First-principles data

With r2SCAN+rVV10, we obtain for MgSn3Te4 in R3m a total magnetic moment of 0.00 μB per formula unit. Calculations on Sc2Cr3O12 (scandium(III) chromate) in R-3, No. 148 with r2SCAN+rVV10 yield a total magnetic moment of 0.00 μB per formula unit. Calculations on Lu2O3 in Pnma with r2SCAN meta-GGA yield a total magnetic moment of 0.00 μB per formula unit. Calculations on In7CrV8O32 in C2/m with r2SCAN meta-GGA (remark: the magnetic order is undecided) yield a total magnetic moment of 3.00 μB per formula unit. With AM05, we obtain for Fe2Ni in Immm, No. 71 a total magnetic moment of 5.81 μB per formula unit. With r2SCANh, we obtain for CuPdAsSe2 in Cmc21, No. 36 a total magnetic moment of 0.00 μB per formula unit. Calculations on BaBi2Cr2O7 in C2, No. 5 with r2SCAN meta-GGA yield a total magnetic moment of 0.00 μB per formula unit. Calculations on MnFe3Al2B4 in Cm, No. 8 with r2SCAN meta-GGA (remark: another spin order may be lower) yield a total magnetic moment of 5.02 μB per formula unit.